Computed values

Cu2ZnSiTe2S2 [C2, monoclinic]; r2SCAN shifted to the HSE06 gap; long-wavelength refractive index: 2.83; ε∞: 8.00; refractive index n (λ = 589 nm): 3.22; optical anisotropy Δn in the long-wavelength limit: 0.124; birefringence at a wavelength of 589 nm: 0.239; photon energy hν at the 1 per micron onset of direct absorption: 1.88 eV
Y6NiI10 [P-1]; HSE06 hybrid DFT; calculated band gap Eg: 0.87 eV
ZrTiC [Pmmn, orthorhombic]; r2SCAN meta-GGA; fractional change in magnetic moment per fractional change in volume: -1.08; bulk modulus: 128 GPa
HgH2P4O12 [P21/c, monoclinic]; r2SCAN meta-GGA; electric field gradient Vzz at H: 1.96 ×10²¹ V/m²; asymmetry parameter η of the H EFG tensor: 0.08; H NQCC (absolute value): 0.135 MHz; highest NQR transition frequency for H: 0.104 MHz
V4Cr2Ga [R-3m, rhombohedral]; r2SCAN meta-GGA; unscreened Drude plasma frequency ħω_p: 1.96 eV; smallest principal value of unscreened ħω_p: 1.77 eV; energy of the lowest plasmon mode: 16.48 eV; solar absorptance of an opaque sample: 43 %; visible light transmission (VLT) through a 10 nm film: 15 %; width of the hyperbolic region: 0.00 eV
Y2Co5GaB2 [P4/mbm, tetragonal]; r2SCAN meta-GGA; Y 4d electron count per atom (filled states): 2.4; occupied Y 4d band center relative to the Fermi level: -2.81 eV; Co 3d electron count per atom (filled states): 7.9; occupied Co 3d band center relative to the Fermi level: -1.87 eV; Ga 4s electron count per atom (filled states): 1.2; occupied Ga 4s band center relative to the Fermi level: -6.81 eV
Pb2(PO4)I [P21/c, monoclinic]; r2SCAN shifted to the HSE06 gap+SOC; photon energy hν at the 1 per micron onset of direct absorption: 3.35 eV; calculated E_onset − Eg: 0.13 eV; photon energy hν at the 10 per micron onset of direct absorption: 3.58 eV; linear absorption coefficient (direct transitions, 589 nm): 0.00 per μm; ideal PCE at 0.5 μm absorber thickness (direct transitions only): 2.0 %
amorphous Si–As–Sb–Se (27 at.% Si, 7 at.% As, 8 at.% Sb and 58 at.% Se); r2SCAN with HSE06's shift (remark: a learned potential made the glass; this method failed a lab check: Tauc gap, between like materials); calculated optical band gap Eg from the Tauc plot: 1.993 eV